Calculated properties

Task: estimate the r2SCAN meta-GGA result for cubic Pd8H7 (Fm-3m).
Answer: total magnetic moment per formula unit 0.00 μB

Q: What does r2SCAN meta-GGA give for CaPd5 (P6/mmm)?
A: The total magnetic moment per formula unit is 0.00 μB.

Q: What does r2SCAN meta-GGA give for cubic Pd6InPb (Fm-3m)?
A: The total magnetic moment per formula unit is 0.00 μB.

Task: estimate the r2SCAN meta-GGA result for CsCoF4 (P4/mmm).
Answer: total magnetic moment per formula unit 0.00 μB

Q: What does r2SCAN meta-GGA give for hexagonal ScVC2 (P63/mmc)?
A: The total magnetic moment per formula unit is 0.00 μB.

Q: What does r2SCAN meta-GGA give for Rb3AuF7 (P4/mbm)?
A: The total magnetic moment per formula unit is 0.00 μB.

Task: estimate the PBE+U result for triclinic LiMnO2 (lithium manganese(III) oxide) (P-1).
Answer: total magnetic moment per formula unit 0.00 μB

Task: estimate the r2SCAN+U result for monoclinic Na17Fe5O16 (Cm) (remark: the magnetic order is undecided).
Answer: total magnetic moment per formula unit 5.00 μB

Task: estimate the DFT (PBEsol) result for MnCo2Tl3 (P4/mmm) (remark: another spin order may be lower).
Answer: total magnetic moment per formula unit 4.73 μB

Q: What does r2SCAN meta-GGA give for Na11Pt2Au7 (C2/m)?
A: The total magnetic moment per formula unit is 0.00 μB.

Task: estimate the r2SCAN+rVV10 result for pyrite-type nickel diselenide (Pa-3).
Answer: total magnetic moment per formula unit 0.00 μB

Task: estimate the r2SCAN meta-GGA result for rhombohedral MgCd2TeO6 (R3).
Answer: total magnetic moment per formula unit 0.00 μB